First-principles data

Formula, Symmetry, Theory, Remark, Result
orthorhombic Al2SeS, "Pmn21, #31", MACE-MPA-0 (machine-learned potential), doubtful: it relaxed to a cell whose proportions differ from the given one's by over 8%, unit-cell volume 201.3 Å³; number of formula units Z 2; volume per atom 25.16 Å³
triclinic C6H8Cl6Cu2N4, "P-1, #2", PET-OMat-S+D3(BJ) (machine-learned potential), not the ground state, unit-cell volume 328.2 Å³; number of formula units Z 1
orthorhombic Sn2LiBr6, "Pnnm, #58", r2SCAN+rVV10, -, unit-cell volume (18 atoms) 550.6 Å³
orthorhombic AlNiKH6, "Imma, #74", DFT (r2SCAN), -, unit-cell volume 346.0 Å³; number of formula units Z 4
hexagonal Zr3O, "P6222, #180", DFT-PBEsol, -, unit-cell volume 209.2 Å³; number of atoms in the cell 12
Tl(NO3)2, P1, DFT (r2SCAN), -, unit-cell volume (18 atoms) 263.2 Å³
T′-La2CuO4, I4/mmm, r2SCAN-L, -, unit-cell volume 201.1 Å³; number of atoms in the cell 14
tetragonal InScYb2O, "P4/mmm, #123", OFR2, -, unit-cell volume (5 atoms) 97.04 Å³
tetragonal SnSrN, "P4/nmm, #129", optB88-vdW, -, unit-cell volume (Z = 2) 132.5 Å³
zinc-blende Si0.5Ge0.5, -, DFT (LDA), -, unit-cell volume (8 atoms) 164.7 Å³; volume per atom 20.59 Å³
trigonal Ca3Sr8Ba, "P-31m, #162", DFT (r2SCAN), -, unit-cell volume (Z = 1) 649.8 Å³
tetragonal Rh3Co3Mn2Ti8, "I4/mmm, #139", DFT-PBEsol, -, unit-cell volume 427.0 Å³; number of atoms in the cell 32
tetragonal PdHfMg, "P4/nmm, #129", BEEF-vdW, -, unit-cell volume (6 atoms) 113.6 Å³
cubic AuIrTi6, "Pm-3, #200", DFT-PBEsol, -, unit-cell volume 124.9 Å³; number of formula units Z 1; volume per atom 15.61 Å³
orthorhombic zirconium digermanide (ZrGe2), "Cmcm, #63", DFT (r2SCAN), -, unit-cell volume 219.0 Å³; number of atoms in the cell 12
tetragonal AgMg3Sr4, "P4/mmm, #123", DFT-PBEsol, -, unit-cell volume 265.8 Å³; number of formula units Z 1
Ti4O5, I4/m, DFT (r2SCAN), -, unit-cell volume 181.5 Å³; number of atoms in the cell 18
tetragonal ZnNi6Nb, "P4/mmm, #123", DFT (r2SCAN), -, unit-cell volume 91.84 Å³; number of formula units Z 1
rhombohedral ZnNa4P2, "R-3m, #166", DFT (r2SCAN), -, unit-cell volume (hexagonal axes) 521.6 Å³; number of formula units Z 3
KCrS2, R-3m, DFT (r2SCAN), -, "unit-cell volume (hexagonal axes, Z = 3) 245.0 Å³"
KVOTe, Pmm2, DFT-PBEsol, -, unit-cell volume 101.3 Å³; number of atoms in the cell 4; volume per atom 25.33 Å³
rhombohedral Ni9MgLu2, "R3m, #160", DFT (r2SCAN), -, "unit-cell volume (hexagonal axes, 36 atoms) 475.2 Å³; volume per atom 13.20 Å³"
trigonal Al6ZnNi3, "P-3m1, #164", DFT (r2SCAN), -, unit-cell volume (20 atoms) 281.4 Å³
Na2CrO4, Cmcm, DFT-PBEsol, -, unit-cell volume (Z = 4) 383.4 Å³
tetragonal Sn4CdSe5, "I4/mmm, #139", DFT (r2SCAN), -, unit-cell volume (Z = 2) 535.1 Å³
trigonal MoNb5C3As3, "P3m1, #156", PET-MAD-S 1.6 (machine-learned potential), -, unit-cell volume 169.0 Å³; number of atoms in the cell 12
trigonal ordered Sn0.5Ge0.5Pb2, "P3m1, #156", DFT-PBEsol, -, unit-cell volume 442.2 Å³; number of atoms in the cell 12
tetragonal ordered InAs0.5Sb0.5, "P-4m2, #115", DFT (LDA), -, unit-cell volume (4 atoms) 122.7 Å³
AgCu5, P4/mmm, BEEF-vdW, -, unit-cell volume (6 atoms) 80.42 Å³
triclinic ordered BaSi0.25Ge0.75O3, "P1, #1", DFT-PBEsol, -, unit-cell volume 330.1 Å³; number of atoms in the cell 20; volume per atom 16.50 Å³
Ti2RuNiAs2, I-42d, DFT-PBEsol, -, unit-cell volume 373.4 Å³; number of atoms in the cell 24; volume per atom 15.56 Å³
paraelectric lithium metaniobate, -, DFT-PBEsol, -, unit-cell volume (hexagonal axes) 317.3 Å³; number of atoms in the cell 30